At the r²SCAN level, NaCrP₂S₇ in C2 shows an electric field gradient (EFG) V_zz at sodium nuclei of -0.60 ×10²¹ V/m², a (V_xx − V_yy)/V_zz at the Na site of 0.33, an absolute value of the nuclear quadrupole coupling constant of sodium of 1.51 MHz, a highest nuclear quadrupole resonance frequency of sodium of 0.771 MHz, an electric field gradient (EFG) V_zz at chromium nuclei of -1.26 ×10²¹ V/m² and a (V_xx − V_yy)/V_zz at the Cr site of 0.00.

According to r²SCAN, YMg₄Pd₅ in P4/mmm has an electric field gradient (EFG) V_zz at yttrium nuclei of -7.19 ×10²¹ V/m² and a (V_xx − V_yy)/V_zz at the Y site of 0.00.

At the r2SCAN+U level, CuFeF₆ in R3̄ shows an electric field gradient (EFG) V_zz at copper nuclei of -0.097 ×10²¹ V/m², a (V_xx − V_yy)/V_zz at the Cu site of 0.00, an absolute value of the nuclear quadrupole coupling constant of copper of 0.516 MHz, a highest nuclear quadrupole resonance frequency of copper of 0.258 MHz, an electric field gradient (EFG) V_zz at iron nuclei of -0.59 ×10²¹ V/m² and a (V_xx − V_yy)/V_zz at the Fe site of 0.00.

According to r2SCAN+U, Li₄BiMnO₆ in C2 has an electric field gradient (EFG) V_zz at bismuth nuclei of -16.2 ×10²¹ V/m², a (V_xx − V_yy)/V_zz at the Bi site of 0.28, an absolute value of the nuclear quadrupole coupling constant of bismuth of 165 MHz, a highest nuclear quadrupole resonance frequency of bismuth of 27.4 MHz, an electric field gradient (EFG) V_zz at manganese nuclei of 6.37 ×10²¹ V/m² and a (V_xx − V_yy)/V_zz at the Mn site of 0.01.

According to r²SCAN, Er₃NiAl₃Ge₂ in P6̄2m has an electric field gradient (EFG) V_zz at nickel nuclei of 1.55 ×10²¹ V/m², a (V_xx − V_yy)/V_zz at the Ni site of 0.00, an absolute value of the nuclear quadrupole coupling constant of nickel of 6.06 MHz, a highest nuclear quadrupole resonance frequency of nickel of 3.03 MHz, an electric field gradient (EFG) V_zz at aluminum nuclei of -1.69 ×10²¹ V/m² and a (V_xx − V_yy)/V_zz at the Al site of 0.23.

According to r2SCAN+rVV10, RbK₂Tl₃I₆ in C2/m has an electric field gradient (EFG) V_zz at rubidium nuclei of -0.54 ×10²¹ V/m², a (V_xx − V_yy)/V_zz at the Rb site of 0.18, an absolute value of the nuclear quadrupole coupling constant of rubidium of 1.73 MHz, a highest nuclear quadrupole resonance frequency of rubidium of 0.870 MHz, an electric field gradient (EFG) V_zz at potassium nuclei of -0.19 ×10²¹ V/m² and a (V_xx − V_yy)/V_zz at the K site of 0.15.

According to r²SCAN, AgAl in R3̄m has an electric field gradient (EFG) V_zz at silver nuclei of -0.57 ×10²¹ V/m², a (V_xx − V_yy)/V_zz at the Ag site of 0.00, an electric field gradient (EFG) V_zz at aluminum nuclei of -0.98 ×10²¹ V/m², a (V_xx − V_yy)/V_zz at the Al site of 0.00, an absolute value of the nuclear quadrupole coupling constant of aluminum of 3.46 MHz and a highest nuclear quadrupole resonance frequency of aluminum of 1.04 MHz.

At the r²SCAN level, LaMnGa3 in I-4m2 shows an electric field gradient (EFG) V_zz at lanthanum nuclei of 5.24 ×10²¹ V/m², a (V_xx − V_yy)/V_zz at the La site of 0.00, an absolute value of the nuclear quadrupole coupling constant of lanthanum of 26.1 MHz, a highest nuclear quadrupole resonance frequency of lanthanum of 5.59 MHz, an electric field gradient (EFG) V_zz at manganese nuclei of -4.14 ×10²¹ V/m² and a (V_xx − V_yy)/V_zz at the Mn site of 0.00.

At the r2SCAN+U level, LiNbO3-type MnSnO₃ shows an electric field gradient (EFG) V_zz at manganese nuclei of 4.56 ×10²¹ V/m², a (V_xx − V_yy)/V_zz at the Mn site of 0.00, an absolute value of the nuclear quadrupole coupling constant of manganese of 36.4 MHz, a highest nuclear quadrupole resonance frequency of manganese of 10.9 MHz, an electric field gradient (EFG) V_zz at tin nuclei of 1.44 ×10²¹ V/m² and a (V_xx − V_yy)/V_zz at the Sn site of 0.00.

At the r²SCAN level, Fr₃NbF₈ in I4̄2m shows an electric field gradient (EFG) V_zz at niobium nuclei of -4.94 ×10²¹ V/m², a (V_xx − V_yy)/V_zz at the Nb site of 0.00, an absolute value of the nuclear quadrupole coupling constant of niobium of 38.2 MHz and a highest nuclear quadrupole resonance frequency of niobium of 6.37 MHz.

At the r²SCAN level, Rb₇NaSi₈ in Pa3̄ shows an electric field gradient (EFG) V_zz at sodium nuclei of -2.28 ×10²¹ V/m², a (V_xx − V_yy)/V_zz at the Na site of 0.00, an absolute value of the nuclear quadrupole coupling constant of sodium of 5.73 MHz and a highest nuclear quadrupole resonance frequency of sodium of 2.86 MHz.

At the r2SCAN+rVV10 level, RbAg₂IBr₆ in P1 shows an electric field gradient (EFG) V_zz at rubidium nuclei of -3.20 ×10²¹ V/m², a (V_xx − V_yy)/V_zz at the Rb site of 0.67, an absolute value of the nuclear quadrupole coupling constant of rubidium of 10.3 MHz, a highest nuclear quadrupole resonance frequency of rubidium of 5.54 MHz, an electric field gradient (EFG) V_zz at iodine nuclei of -145 ×10²¹ V/m² and a (V_xx − V_yy)/V_zz at the I site of 0.11.

At the r2SCAN+rVV10 level, Bi₂Cu₂ScO₄Se₂ in I4/mmm shows an electric field gradient (EFG) V_zz at bismuth nuclei of -27.8 ×10²¹ V/m², a (V_xx − V_yy)/V_zz at the Bi site of 0.00, an absolute value of the nuclear quadrupole coupling constant of bismuth of 283 MHz, a highest nuclear quadrupole resonance frequency of bismuth of 47.2 MHz, an electric field gradient (EFG) V_zz at copper nuclei of 1.70 ×10²¹ V/m² and a (V_xx − V_yy)/V_zz at the Cu site of 0.00.

According to r2SCAN+U, Li2NiSiO4 in Pc has an electric field gradient (EFG) V_zz at nickel nuclei of -5.57 ×10²¹ V/m², a (V_xx − V_yy)/V_zz at the Ni site of 0.88, an absolute value of the nuclear quadrupole coupling constant of nickel of 21.8 MHz, a highest nuclear quadrupole resonance frequency of nickel of 12.2 MHz, an electric field gradient (EFG) V_zz at silicon nuclei of -0.45 ×10²¹ V/m² and a (V_xx − V_yy)/V_zz at the Si site of 0.80.

At the r²SCAN level, Ba2InGaO5 in Imma shows an electric field gradient (EFG) V_zz at barium nuclei of 10.3 ×10²¹ V/m², a (V_xx − V_yy)/V_zz at the Ba site of 0.65, an absolute value of the nuclear quadrupole coupling constant of barium of 58.7 MHz, a highest nuclear quadrupole resonance frequency of barium of 31.3 MHz, an electric field gradient (EFG) V_zz at indium nuclei of 12.5 ×10²¹ V/m² and a (V_xx − V_yy)/V_zz at the In site of 0.19.

According to r²SCAN, Ag2HgGeS4 in I-42m has an electric field gradient (EFG) V_zz at silver nuclei of -4.75 ×10²¹ V/m², a (V_xx − V_yy)/V_zz at the Ag site of 0.00 and a (V_xx − V_yy)/V_zz at the Ge site of 0.00.

At the r2SCAN+U level, MoP₄O₁₂ in P1̄ shows an electric field gradient (EFG) V_zz at molybdenum nuclei of -11.5 ×10²¹ V/m², a (V_xx − V_yy)/V_zz at the Mo site of 0.73, an absolute value of the nuclear quadrupole coupling constant of molybdenum of 6.10 MHz and a highest nuclear quadrupole resonance frequency of molybdenum of 1.69 MHz.

At the r²SCAN level, LaYMn4Ge4 in P4/mmm shows an electric field gradient (EFG) V_zz at manganese nuclei of 0.33 ×10²¹ V/m², a (V_xx − V_yy)/V_zz at the Mn site of 0.75, an absolute value of the nuclear quadrupole coupling constant of manganese of 2.62 MHz and a highest nuclear quadrupole resonance frequency of manganese of 0.723 MHz.

According to r²SCAN, YSn₂Ge in P4/mmm has an electric field gradient (EFG) V_zz at yttrium nuclei of 1.62 ×10²¹ V/m², a (V_xx − V_yy)/V_zz at the Y site of 0.00, an electric field gradient (EFG) V_zz at tin nuclei of 14.3 ×10²¹ V/m², a (V_xx − V_yy)/V_zz at the Sn site of 0.04, an electric field gradient (EFG) V_zz at germanium nuclei of 13.6 ×10²¹ V/m² and a (V_xx − V_yy)/V_zz at the Ge site of 0.00.

At the r²SCAN level, Ti3V3Ir2 in R32 shows an electric field gradient (EFG) V_zz at titanium nuclei of 4.29 ×10²¹ V/m², a (V_xx − V_yy)/V_zz at the Ti site of 0.05, an absolute value of the nuclear quadrupole coupling constant of titanium of 25.7 MHz, a highest nuclear quadrupole resonance frequency of titanium of 5.50 MHz, an electric field gradient (EFG) V_zz at vanadium nuclei of 3.12 ×10²¹ V/m² and a (V_xx − V_yy)/V_zz at the V site of 0.03.

At the r2SCAN+rVV10 level, rucklidgeite (PbBi₂Te₄) shows an electric field gradient (EFG) V_zz at lead nuclei of -0.38 ×10²¹ V/m², a (V_xx − V_yy)/V_zz at the Pb site of 0.00, an electric field gradient (EFG) V_zz at bismuth nuclei of 1.39 ×10²¹ V/m², a (V_xx − V_yy)/V_zz at the Bi site of 0.00, an absolute value of the nuclear quadrupole coupling constant of bismuth of 14.2 MHz and a highest nuclear quadrupole resonance frequency of bismuth of 2.37 MHz.

At the r²SCAN level, Rb₂Zn₃ScF₁₂ in R3̄m shows an electric field gradient (EFG) V_zz at rubidium nuclei of -0.03 ×10²¹ V/m², an electric field gradient (EFG) V_zz at zinc nuclei of -3.55 ×10²¹ V/m², a (V_xx − V_yy)/V_zz at the Zn site of 0.36, an absolute value of the nuclear quadrupole coupling constant of zinc of 10.5 MHz, a highest nuclear quadrupole resonance frequency of zinc of 3.07 MHz and an electric field gradient (EFG) V_zz at scandium nuclei of 1.67 ×10²¹ V/m².

According to r²SCAN, Sc4In3Ge in Pmm2 has an electric field gradient (EFG) V_zz at germanium nuclei of -4.15 ×10²¹ V/m², a (V_xx − V_yy)/V_zz at the Ge site of 0.18, an absolute value of the nuclear quadrupole coupling constant of germanium of 19.6 MHz and a highest nuclear quadrupole resonance frequency of germanium of 3.27 MHz.

According to r2SCAN+rVV10, K₂CdBr₂F₂ in I4/mmm has an electric field gradient (EFG) V_zz at potassium nuclei of 0.97 ×10²¹ V/m², a (V_xx − V_yy)/V_zz at the K site of 0.00, an absolute value of the nuclear quadrupole coupling constant of potassium of 1.42 MHz, a highest nuclear quadrupole resonance frequency of potassium of 0.708 MHz, an electric field gradient (EFG) V_zz at cadmium nuclei of -3.14 ×10²¹ V/m² and a (V_xx − V_yy)/V_zz at the Cd site of 0.00.